DFT results

Crystal & Space group & Functional & Remark & Result \\
\hline
SrAs$_2$P & C2/m & r2SCAN & - & volume of the unit cell 391.4 Å³; number of atoms in the cell 16 \\
ordered Ga$_{1.5}$Al$_{0.5}$O$_3$ & R-3 & r2SCAN+rVV10 & - & volume of the unit cell (hexagonal axes, 60 atoms) 558.0 Å³ \\
La$_2$S$_2$Te & R3m & optPBE-vdW & - & cell volume (hexagonal axes, Z = 3) 494.4 Å³; volume per atom 32.96 Å³ \\
AlIn2GaO6 & R3 & r2SCAN & - & cell volume (hexagonal axes) 324.9 Å³; number of atoms in the cell 30 \\
Hf$_3$MoN$_4$ & I4/mmm & HSE12s & - & unit-cell volume (Z = 2) 178.7 Å³ \\
Al6B2N2AsP5 & P1 & PBEsol & doubtful: it relaxed to a cell whose proportions differ from the given one's by over 8% & unit cell volume 252.0 Å³; number of atoms in the cell 16; volume per atom 15.75 Å³ \\
BeMn$_2$O$_4$ & P2$_1$/c & r2SCAN+U & - & conventional cell volume (28 atoms) 267.4 Å³ \\
MgTiSiO$_5$ & Cc & r2SCAN+D3(BJ) & - & unit cell volume (Z = 4) 350.9 Å³; volume per atom 10.97 Å³ \\